{"compound": "Pnma NiGe(001) on R32 Ni3Se2(11-20)", "method": "r²SCAN+rVV10", "shortest film–substrate distance [Å]": 2.25, "contact potential Vc [eV]": 0.05}
{"compound": "P41212 SiO2(001) on P63mc CdS(11-20)", "method": "r²SCAN+rVV10", "shortest film–substrate distance [Å]": 2.15}
{"compound": "P-43m Cu3TaSe4(110) on Pnma YFeO3(001)", "method": "r²SCAN+rVV10", "shortest film–substrate distance [Å]": 1.91}
{"compound": "monoclinic lanthanum oxyorthosilicate (100) with a cubic MgAg(100) overlayer", "method": "r²SCAN+rVV10", "shortest film–substrate distance [Å]": 2.02, "interfacial dipole [eV]": 2.26}
{"compound": "monoclinic strontium metaniobate (010) with an orthorhombic zirconium disilicide (010) overlayer", "method": "r²SCAN+rVV10", "shortest film–substrate distance [Å]": 2.04, "interfacial dipole [eV]": 0.01}
{"compound": "tetragonal copper indium sulfide (110) with a cubic platinum(110) overlayer", "method": "r²SCAN+rVV10", "shortest film–substrate distance [Å]": 2.28, "interfacial dipole [eV]": 0.69}
{"compound": "cubic sodium sulfide (111) with a monoclinic tantalum diarsenide (100) overlayer", "method": "r²SCAN+rVV10", "shortest film–substrate distance [Å]": 2.62, "interfacial dipole [eV]": 2.77}
{"compound": "tetragonal tristrontium silicate (101) with a tungsten(111) [Pm-3n] overlayer", "method": "r²SCAN+rVV10", "shortest film–substrate distance [Å]": 1.89, "interfacial dipole [eV]": 2.48}
{"compound": "Pm-3m Sr3BiN(110) on P3221 SiO2(10-10)", "method": "r²SCAN+rVV10", "shortest film–substrate distance [Å]": 2.29}
{"compound": "orthorhombic KAs(001) with an orthorhombic nickel monosilicide (011) overlayer", "method": "r²SCAN+rVV10", "shortest film–substrate distance [Å]": 2.42, "interfacial dipole [eV]": 3.60}
{"compound": "tetragonal copper aluminum diselenide (110) with a monoclinic zirconium tritelluride (10-1) overlayer", "method": "r²SCAN+rVV10", "shortest film–substrate distance [Å]": 2.56, "interfacial dipole [eV]": -0.49}
{"compound": "cubic copper tantalum selenide (110) with a cubic AuZn(110) overlayer", "method": "r²SCAN+rVV10", "shortest film–substrate distance [Å]": 2.54, "interfacial dipole [eV]": 0.63}
{"compound": "cubic cadmium sulfide (110) with a hexagonal rhenium(0001) overlayer, fit 3", "method": "r²SCAN+rVV10", "shortest film–substrate distance [Å]": 2.34, "interfacial dipole [eV]": 0.538}
{"compound": "cubic Sc4C3(110) with an orthorhombic zirconium monosilicide (001) overlayer, fit 2", "method": "r²SCAN+rVV10", "shortest film–substrate distance [Å]": 1.81, "interfacial dipole [eV]": 0.630}
{"compound": "cubic barium zirconate (100) with a cubic silver(110) overlayer, fit 2", "method": "r²SCAN+rVV10", "shortest film–substrate distance [Å]": 2.37, "interfacial dipole [eV]": 1.25}
{"compound": "Pm-3m RuAl(111) on I41/amd SrCu2O2(100)", "method": "r²SCAN+rVV10", "shortest film–substrate distance [Å]": 2.02, "interfacial dipole [eV]": 1.47}
{"compound": "orthorhombic iron diarsenide (101) with a tetragonal TiAlN2(001) [rock salt (100)] overlayer", "method": "r²SCAN+rVV10", "shortest film–substrate distance [Å]": 1.97, "interfacial dipole [eV]": -2.82}
{"compound": "Cmcm TiSi2(010) on P4/nmm PbClF(001)", "method": "r²SCAN+rVV10", "shortest film–substrate distance [Å]": 2.61, "interfacial dipole [eV]": -0.83}
{"compound": "cubic aluminum antimonide (111)B with a trigonal dititanium oxide (0001) overlayer", "method": "r²SCAN+rVV10", "shortest film–substrate distance [Å]": 2.75, "interfacial dipole [eV]": -0.562}
{"compound": "hexagonal SrAs(10-10) with a cubic hafnium nitride (100) overlayer", "method": "r²SCAN+rVV10", "shortest film–substrate distance [Å]": 2.75, "interfacial dipole [eV]": -0.43}
{"compound": "tetragonal copper indium sulfide (110) with a cubic HfW2(110) overlayer", "method": "r²SCAN+rVV10", "shortest film–substrate distance [Å]": 2.31, "interfacial dipole [eV]": -0.68}
{"compound": "tetragonal silver indium sulfide (101) with a cubic dititanium carbide (100) overlayer", "method": "r²SCAN+rVV10", "shortest film–substrate distance [Å]": 2.26, "interfacial dipole [eV]": -1.52}
{"compound": "Fd-3m YPt2(111) on Pnma SrV2O6(001)", "method": "r²SCAN+rVV10", "shortest film–substrate distance [Å]": 2.13, "interfacial dipole [eV]": -1.29}
{"compound": "tetragonal hafnium silicate (100) with a trigonal silver subfluoride (01-11) overlayer", "method": "r²SCAN+rVV10", "shortest film–substrate distance [Å]": 2.04, "interfacial dipole [eV]": -0.73}
{"compound": "C2/m TaTe2(20-1) on Fm-3m PbSe(110)", "method": "r²SCAN+rVV10", "shortest film–substrate distance [Å]": 3.42, "interfacial dipole [eV]": 0.30}
{"compound": "hexagonal zinc oxide (11-20) with a cubic LuMg(110) overlayer", "method": "r²SCAN+rVV10", "shortest film–substrate distance [Å]": 1.99, "interfacial dipole [eV]": -0.62}
{"compound": "orthorhombic germanium selenide (100) with an orthorhombic indium phosphate (001) overlayer", "method": "r²SCAN+rVV10", "shortest film–substrate distance [Å]": 1.85}
{"compound": "monoclinic Lu2WO6(001) with a cubic Nb3Te(110) overlayer", "method": "r²SCAN+rVV10", "shortest film–substrate distance [Å]": 2.06, "interfacial dipole [eV]": -0.36}
{"compound": "cubic Th3Sb4(110) with an orthorhombic palladium monosilicide (111) overlayer", "method": "r²SCAN+rVV10", "shortest film–substrate distance [Å]": 2.65, "interfacial dipole [eV]": 0.11}
{"compound": "monoclinic tricalcium tungstate (10-1) with a cubic aluminum(110) overlayer, fit 3", "method": "r²SCAN+rVV10", "shortest film–substrate distance [Å]": 1.75, "interfacial dipole [eV]": 1.10}
{"compound": "rhombohedral silver thioarsenite (11-20) with a cubic cobalt(111) overlayer", "method": "r²SCAN+rVV10", "shortest film–substrate distance [Å]": 2.23, "interfacial dipole [eV]": 0.648}
{"compound": "cubic cadmium sulfide (110) with a cubic Ta3Al2C(110) overlayer", "method": "r²SCAN+rVV10", "shortest film–substrate distance [Å]": 2.35, "interfacial dipole [eV]": -0.17}